DFT results

crystal  space group  functional  unit cell volume (Z = 2) [Å³]
KCoP  P4/nmm  r²SCAN  147.8
BaIr  P63/mmc, hexagonal  r²SCAN  121.2